Computed values

formula; space group; theory; remark; result
Li2AcBS4; I-42m; PBEsol; -; "hole mass (harmonic mean over directions) 0.733 m_e; shear modulus (Hill average) 35.01 GPa; Young's modulus (Hill average) 89.57 GPa; elastic constant C11 120.1 GPa; elastic constant C12 43.41 GPa; elastic constant C13 47.26 GPa"
Ta9VO25; I-4; r²SCAN; signs depend on the cell's orientation; "piezoelectric stress coefficient (e14) 0.07 C/m²; piezoelectric stress coefficient (e15) -0.07 C/m²; piezoelectric stress coefficient (e31) -0.16 C/m²; piezoelectric stress coefficient (e36) 0.19 C/m²"